formula	theory	remark	result
ZrSiS contact to 1L MoTe2	r2SCAN+rVV10	-	rigid work of separation 0.308 J/m^2; vertical distance between the monolayer and the surface 3.505 angstrom; contact work function 4.817 eV; change in E_vac after adding the 2D layer -0.041 eV
Al(110) contact to 1L MoSSe (S side down)	r2SCAN+rVV10	-	rigid work of separation 0.777 J/m^2; vertical distance between the monolayer and the surface 2.406 angstrom; contact work function 4.095 eV
NiSi2(111) contact to 1L ZrSe2	r2SCAN+rVV10	-	rigid work of separation 0.709 J/m^2; vertical distance between the monolayer and the surface 2.546 angstrom; contact work function 4.737 eV
Pt(110) contact to 1L MoSe2	r2SCAN+rVV10	-	rigid work of separation 1.666 J/m^2; vertical distance between the monolayer and the surface 2.299 angstrom; contact work function 5.355 eV; change in E_vac after adding the 2D layer -0.667 eV
monolayer SnSe2 on Ru(0001)	r2SCAN+rVV10	the sheet didn't stay whole	rigid work of separation 5.51 J/m^2; vertical distance between the monolayer and the surface 1.89 angstrom; contact work function 5.11 eV; change in E_vac after adding the 2D layer 0.223 eV
Ti3C2Cl2 contact to 1L SnS2	r2SCAN+rVV10	-	rigid work of separation 0.233 J/m^2; vertical distance between the monolayer and the surface 3.36 angstrom; contact work function 4.50 eV; change in E_vac after adding the 2D layer 0.697 eV
ZrSiS contact to 1L TiS3	r2SCAN+rVV10	-	rigid work of separation 0.344 J/m^2; vertical distance between the monolayer and the surface 3.144 angstrom; contact work function 4.843 eV; change in E_vac after adding the 2D layer 0.198 eV
Ta(100) contact to 1L PdSe2	r2SCAN+rVV10	the sheet didn't stay whole	rigid work of separation 6.418 J/m^2; vertical distance between the monolayer and the surface 1.585 angstrom; contact work function 3.881 eV; change in E_vac after adding the 2D layer 1.368 eV
Al(111) contact to 1L TiS3	r2SCAN+rVV10	the sheet didn't stay whole	rigid work of separation 1.57 J/m^2; vertical distance between the monolayer and the surface 2.39 angstrom; contact work function 4.06 eV
VS2 contact to 1L Bi2Se3	r2SCAN+rVV10	-	rigid work of separation 0.273 J/m^2; vertical distance between the monolayer and the surface 3.24 angstrom; contact work function 5.66 eV
PdTe2 contact to 1L WS2	r2SCAN+rVV10	-	rigid work of separation 0.280 J/m^2; vertical distance between the monolayer and the surface 3.47 angstrom; contact work function 4.79 eV; change in E_vac after adding the 2D layer 0.00254 eV
Ca2N contact to 1L ZrS3	r2SCAN+rVV10	the sheet didn't stay whole	rigid work of separation 3.24 J/m^2; vertical distance between the monolayer and the surface 2.33 angstrom; contact work function 3.62 eV; change in E_vac after adding the 2D layer 1.44 eV
monolayer SnS2 on Tl(10-10)	r2SCAN+rVV10	-	rigid work of separation 0.544 J/m^2; vertical distance between the monolayer and the surface 2.67 angstrom; contact work function 3.69 eV; change in E_vac after adding the 2D layer 1.42 eV
Ag(100) contact to 1L ZrNCl	r2SCAN+rVV10	-	rigid work of separation 0.431 J/m^2; vertical distance between the monolayer and the surface 2.878 angstrom; contact work function 4.310 eV; change in E_vac after adding the 2D layer 0.387 eV
monolayer PtSe2 on Ru(11-20)	r2SCAN+rVV10	the sheet didn't stay whole	rigid work of separation 4.382 J/m^2; vertical distance between the monolayer and the surface 1.541 angstrom; contact work function 4.453 eV; change in E_vac after adding the 2D layer 0.697 eV
Pd(111) contact to 1L ZrNCl	r2SCAN+rVV10	-	rigid work of separation 0.521 J/m^2; vertical distance between the monolayer and the surface 2.721 angstrom; contact work function 5.328 eV; change in E_vac after adding the 2D layer -0.578 eV